First-principles data

We ran HSE06 on ordered Mg0.75Cd1.25C in P-43m and found that its volume per atom is 15 A^3/atom.

When Ba in Im-3m is calculated with PBEsol, the density of states within about 0.2 eV of the Fermi energy is 1.290 states/eV per atom, the mean Fermi velocity ⟨vF⟩ is 3.777 10⁵ m/s, the unscreened plasma energy averaged over polarisation directions is 3.046 eV and the direction-averaged resistivity scaling figure of merit (ρ0λ) is 22.60 10⁻¹⁶ Ω m².

When Ag3LaP2S8 in C2/c is calculated with r2SCAN, the shear elastic modulus is 11.2 GPa, the Young's modulus E is 30.7 GPa, the Poisson's ratio σ is 0.37, the calculated density is 4.00 g cm⁻³, the bulk modulus is 37.4 GPa and the Ranganathan–Ostoja-Starzewski anisotropy index is 1.4.

We ran r2SCAN+rVV10 on As3InPd3 in Pm and found that its calculated density is 8.64 g cm⁻³, its decomposition energy (negative if stable) is 56 meV atom⁻¹, its cohesion energy is 3.98 eV/atom and its electronic DOS g(EF) is 0.29 per eV per atom.

We ran r2SCAN+rVV10 shifted to the HSE06 gap on AgGdSe2 in I41md and found that its calculated absorption onset relative to the band gap is 0.41 eV, its E_onset (direct absorption, α = 10/μm) is 2.79 eV, its α_direct at λ = 589 nm is 4.1 per μm and its η_max of an ideal 0.5 μm thick solar cell (direct transitions only) is 20.9 %.

When C19H24N4O3 in P1 is calculated with HSE06, the calculated direct gap Eg^dir is 4.10 eV and the calculated electronic band gap Eg with SOC included is 3.97 eV.

When AlNa3P2 in Ibam is calculated with r2SCAN, the energy above the convex hull is 0.0 meV atom⁻¹, the cohesion energy is 2.92 eV/atom and the calculated density is 1.96 g cm⁻³. Measurements on it find a density of 1.94 g/cm³ (orthorhombic, X-ray density).

We ran r2SCAN on Ga2MnO8Sb in Cmmm and found that its volume per atom is 10 A^3/atom.

When a (0001)-oriented surface of Au2CMo2O2 in P-3m1 is calculated with r2SCAN, the workfunction is 7.4 eV.

When AsHf4PSb2 in P-3m1 is calculated with r2SCAN, the elastic constant C11 is 181 GPa, the elastic constant C12 is 84.4 GPa, the elastic constant C13 is 97.7 GPa, the elastic constant C33 is 207 GPa, the elastic constant C44 is 116 GPa and the elastic constant C14 is -4.2 GPa.

We ran PBEsol on NbO4Zr in R-3m (+1% uniaxial strain along [0001]) and found that its volume per atom is 10 A^3/atom.

We ran r2SCAN on Cu7Mn in Fm-3m and found that its calculated density is 8.72 g cm⁻³, its decomposition energy (negative if stable) is 37 meV atom⁻¹, its cohesion energy is 3.80 eV/atom and its electronic DOS g(EF) is 0.33 per eV per atom.

When a (001)-oriented surface of Pd2Ta in Immm is calculated with r2SCAN, the surface energy is 2.1 J/m^2.

When As3Ca3La in R3c is calculated with r2SCAN, the magnetic moment is 0.0 Bohr magnetons per atom.

When BaErMn2O5 in P4/nmm is calculated with r2SCAN+U, the Drude plasma energy ħΩ_p is 1.03 eV, the RMS Fermi velocity is 2.59 ×10⁵ m/s, the ρλ is 126 ×10⁻¹⁶ Ω m², the plasma frequency along the direction where it is lowest is 0.05 eV, the ħω_p (max) is 1.26 eV and the ρλ product along the best axis is 83.9 ×10⁻¹⁶ Ω m².

We ran rev-vdW-DF2 on AuW3 in Pm-3n (+1.6% uniaxial strain along [111]) (remark: doubtful) and found that its density of states within about 0.2 eV of the Fermi energy is 0.635 states/eV per atom.